## rhombohedral Sc3GaO6 (R3)
MACE-MPA-0 (machine-learned potential) results
unit cell volume (hexagonal axes): 344.6 Å³
number of formula units Z: 3

## Am4AsP3 (Pm-3m)
PBEsol results
unit-cell volume: 183.2 Å³
number of atoms in the cell: 8

## orthorhombic KCNTe (Pbcm)
PBEsol results
conventional cell volume: 398.0 Å³
number of atoms in the cell: 16

## AuSbTe (C2/m)
HSE06 results
remark: doubtful: it relaxed to a cell whose proportions differ from the given one's by over 8%
volume of the unit cell: 341.1 Å³
number of atoms in the cell: 12

## trigonal Al7BN8 (P3m1)
r²SCAN results
unit cell volume: 156.8 Å³
number of atoms in the cell: 16
volume per atom: 9.800 Å³

## orthorhombic Nb2O5 (Pbam)
PET-OMat-S (machine-learned potential) results
volume of the unit cell: 256.6 Å³
number of formula units Z: 2

## rhombohedral KHI2 (R-3m)
HSE06 results
cell volume (hexagonal axes, 12 atoms): 565.9 Å³

## rhombohedral KCl2F (R3m)
HSE06 results
volume of the conventional unit cell (hexagonal axes): 352.1 Å³
number of atoms in the cell: 12

## monoclinic BaCa2O3 (P2_1/m)
r²SCAN results
unit cell volume (Z = 8): 769.4 Å³

## LuOs2Si2 (I4/mmm)
PET-OMat-S (machine-learned potential) results
volume of the unit cell: 165.1 Å³
number of atoms in the cell: 10

## hexagonal Dy2O3
SevenNet-0 (machine-learned potential) results
unit cell volume: 68.95 Å³
number of atoms in the cell: 5
volume per atom: 13.79 Å³

## Ba2Mg2Ag2AlGa (Pm)
r²SCAN results
unit cell volume: 231.7 Å³
number of formula units Z: 1

## rhombohedral YCu3Te3 (R-3)
r²SCAN results
cell volume V (hexagonal axes, 42 atoms): 1003 Å³

## cubic Na2TlSbS3 (P2_13)
r2SCAN+rVV10 results
cell volume V: 688.8 Å³
number of formula units Z: 4

## Ba2AuBi (Fm-3m)
PBE results
volume of the conventional unit cell (16 atoms): 589.3 Å³
volume per atom: 36.83 Å³

## monoclinic Sn3Ge8C (Pm)
GFN1-xTB (tight binding) results
unit-cell volume: 274.7 Å³
number of formula units Z: 1

## AmCl5 (P-1)
r2SCAN+rVV10 results
volume of the conventional unit cell: 160.3 Å³
number of atoms in the cell: 6
volume per atom: 26.71 Å³

## orthorhombic Cu2MnGeS2Te2 (Fmm2)
r²SCAN results
volume of the unit cell (32 atoms): 735.4 Å³
volume per atom: 22.98 Å³

## cubic NiZn3 (Pm-3m)
r²SCAN results
cell volume (Z = 1): 50.24 Å³

## LiAgIn4Se6I2 (P1)
PET-MAD-S 1.6 (machine-learned potential) results
volume of the conventional unit cell: 431.7 Å³
number of atoms in the cell: 14

## CaPtAsN (P4/nmm)
BEEF-vdW results
unit cell volume: 142.1 Å³
number of formula units Z: 2
volume per atom: 17.76 Å³

## rhombohedral Rb2TlBiO3 (R3m)
r²SCAN results
unit-cell volume (hexagonal axes, 21 atoms): 520.8 Å³
volume per atom: 24.80 Å³

## orthorhombic CsPbPS4 (Pnma)
r2SCAN+rVV10 results
conventional cell volume (Z = 4): 772.2 Å³

## LiMg6AlO8 (P4/mmm)
PBE results
unit cell volume (Z = 1): 148.7 Å³
volume per atom: 9.293 Å³